{"formula": "sodium barium phosphide (Na₄BaP₂)", "sg": "R3̄m, no. 166", "xc": "LAK", "theoretical density [g cm⁻³]": 2.75, "decomposition energy (negative if stable) [meV per atom]": 12}
{"formula": "YH₂S₂I", "sg": "P2₁/m, no. 11", "xc": "r2SCAN+D4", "theoretical density [g cm⁻³]": 3.75, "decomposition energy (negative if stable) [meV per atom]": -6}
{"formula": "Li2ICl", "sg": "P4/mmm", "xc": "r²SCAN", "theoretical density [g cm⁻³]": 3.288, "average distance d_avg from Cl to the 6 nearest atoms [Å]": 2.813, "average distance d_avg from I to the 6 nearest atoms [Å]": 2.813}
{"formula": "K2CrS2", "sg": "Cmc21", "xc": "GGA-PBE", "theoretical density [g cm⁻³]": 2.45, "decomposition energy (negative if stable) [meV per atom]": 91, "cohesive energy E_c [eV per atom]": 3.27}
{"formula": "Cd₃O₅H₄", "sg": "P3̄m1, no. 164", "xc": "r2SCAN+rVV10", "theoretical density [g cm⁻³]": 5.59, "decomposition energy (negative if stable) [meV per atom]": 22, "cohesive energy E_c [eV per atom]": 3.49}
{"formula": "niobium iron boride (Nb₂FeB₂)", "sg": "Pbam, no. 55", "xc": "r²SCAN", "theoretical density [g cm⁻³]": 7.61, "cohesive energy E_c [eV per atom]": 6.63, "D(E_F) [per eV per atom]": 0.268}
{"formula": "SbO₅P", "sg": "C2/c, no. 15", "xc": "r2SCAN+rVV10", "theoretical density [g cm⁻³]": 4.49, "decomposition energy (negative if stable) [meV per atom]": -106, "cohesive energy E_c [eV per atom]": 4.93}
{"formula": "NaGaTe2", "sg": "I-42d", "xc": "r2SCAN+rVV10", "theoretical density [g cm⁻³]": 4.39, "decomposition energy (negative if stable) [meV per atom]": 19, "cohesive energy E_c [eV per atom]": 2.98}
{"formula": "cristobalite-type aluminium orthophosphate", "sg": "I4̄, no. 82", "xc": "GGA-PBE", "theoretical density [g cm⁻³]": 2.10, "cohesive energy E_c [eV per atom]": 5.86, "expt.": "AlPO4 (berlinite (trigonal), P3121): density 2.62 g/cm³ (from lattice parameters)"}
{"formula": "LiTaIrGa intermetallic", "sg": "F4̄3m, no. 216", "xc": "GGA-PBE", "theoretical density [g cm⁻³]": 12.80, "decomposition energy (negative if stable) [meV per atom]": -99, "cohesive energy E_c [eV per atom]": 5.50}
{"formula": "wulfenite (PbMoO4)", "sg": "I41/a", "xc": "rev-vdW-DF2", "theoretical density [g cm⁻³]": 6.74, "expt.": "density 6.92 g/cm³ (293 K)"}
{"formula": "monoclinic holmium oxide hydroxide", "xc": "r2SCAN+rVV10", "theoretical density [g cm⁻³]": 7.69, "decomposition energy (negative if stable) [meV per atom]": -28}
{"formula": "PON", "sg": "P1", "xc": "r²SCAN", "theoretical density [g cm⁻³]": 2.96, "decomposition energy (negative if stable) [meV per atom]": 24, "cohesive energy E_c [eV per atom]": 4.93}
{"formula": "BN (boron nitride)", "sg": "F4̄3m, no. 216", "case": "-2% (001) biaxial strain", "xc": "GGA-PBEsol", "theoretical density [g cm⁻³]": 3.624, "⟨d_NN⟩ [Å]": 1.546, "smallest first-neighbour distance of boron [Å]": 1.546, "distance from boron to the furthest atom in its first coordination sphere [Å]": 1.546, "strain perpendicular to the (001) plane [%]": 0.911, "expt.": "unstrained BN (cubic, F-43m): density 3.48 g/cm³ (theoretical full density)"}
{"formula": "AgLa intermetallic", "sg": "Pm3̄m, no. 221", "xc": "GGA-PBEsol", "theoretical density [g cm⁻³]": 7.748, "⟨d_NN⟩ [Å]": 3.251, "lattice constant a [Å]": 3.754, "⟨d⟩ from the Ag site to its 8 NNs [Å]": 3.251, "expt.": "a = 3.78 Å (CsCl type, 298 K)"}
{"formula": "hafnium aluminum boride (Hf₃AlB₈)", "sg": "P6/mmm, no. 191", "xc": "GGA-PBEsol", "theoretical density [g cm⁻³]": 9.521, "⟨d_NN⟩ [Å]": 2.007, "lattice constant a [Å]": 6.187, "length of lattice vector c [Å]": 3.414, "average distance d_avg from Hf to the 12 nearest atoms [Å]": 2.475, "average distance d_avg from Al to the 12 nearest atoms [Å]": 2.458}
{"formula": "LiGa", "sg": "Fd-3m", "xc": "GGA-PBEsol", "theoretical density [g cm⁻³]": 4.376, "⟨d_NN⟩ [Å]": 2.664, "lattice constant a [Å]": 6.151, "⟨d⟩ from the Ga site to its 8 NNs [Å]": 2.664, "expt.": "a = 6.15 Å (NaTl type, measured at 300 K, corrected to 10 K for thermal expansion)"}
{"formula": "Zr3Fe4Ge4", "sg": "I4/mmm", "xc": "r²SCAN", "theoretical density [g cm⁻³]": 7.46, "decomposition energy (negative if stable) [meV per atom]": 12, "cohesive energy E_c [eV per atom]": 5.17, "D(E_F) [per eV per atom]": 0.37}
{"formula": "rubidium gallium sulfide (RbGaS₃)", "sg": "P2₁/c, no. 14", "xc": "r2SCAN+rVV10", "theoretical density [g cm⁻³]": 3.11, "decomposition energy (negative if stable) [meV per atom]": 46, "cohesive energy E_c [eV per atom]": 3.58}
{"formula": "NaB3C", "sg": "Pnma", "xc": "r²SCAN", "theoretical density [g cm⁻³]": 2.60, "cohesive energy E_c [eV per atom]": 5.52}
{"formula": "VSr₂H₂O₂", "sg": "I4/mmm, no. 139", "xc": "r²SCAN", "theoretical density [g cm⁻³]": 4.21, "decomposition energy (negative if stable) [meV per atom]": 119, "cohesive energy E_c [eV per atom]": 4.40, "D(E_F) [per eV per atom]": 0.26}
{"formula": "lithium calcium manganese fluoride (Li₂CaMnF₆)", "sg": "R3, no. 146", "xc": "r2SCAN+U", "theoretical density [g cm⁻³]": 3.25}
{"formula": "Ni₂FeO₄H", "sg": "Pm, no. 6", "xc": "r2SCAN+U", "theoretical density [g cm⁻³]": 5.37, "decomposition energy (negative if stable) [meV per atom]": 86}
{"formula": "cesium sodium thorium fluoride (CsNaThF₆)", "sg": "R3̄, no. 148", "xc": "r²SCAN", "theoretical density [g cm⁻³]": 5.59, "cohesive energy E_c [eV per atom]": 5.29}